First-principles data

crystal; symmetry; theory; result
Zr2W3Si4; Pnma, No. 62; r²SCAN; "energy above the ground-state hull 0.0 meV/atom; E_coh per atom 6.57 eV atom⁻¹; density of states at the Fermi level 0.47 per eV per atom; γ_bare 9.99 mJ/(mol K²); crystal density 10.03 g/cm^3; formation energy per atom including spin-orbit coupling -0.555 eV atom⁻¹"
ZrCo5; P6/mmm, No. 191; r²SCAN; "energy above the ground-state hull 73 meV/atom; E_coh per atom 4.97 eV atom⁻¹; density of states at the Fermi level 1.07 per eV per atom; γ_bare 15.18 mJ/(mol K²); crystal density 8.27 g/cm^3"
Sr4InSi; C2/c, No. 15; r²SCAN; "energy above the ground-state hull 65 meV/atom; E_coh per atom 2.76 eV atom⁻¹; density of states at the Fermi level 0.33 per eV per atom; γ_bare 4.68 mJ/(mol K²); crystal density 3.56 g/cm^3"
Sr2AuIn7; P-4m2; r²SCAN; "energy above the ground-state hull 42 meV/atom; E_coh per atom 2.83 eV atom⁻¹; density of states at the Fermi level 0.25 per eV per atom; γ_bare 6.0 mJ/(mol K²); crystal density 7.03 g/cm^3; formation energy per atom including spin-orbit coupling -0.453 eV atom⁻¹"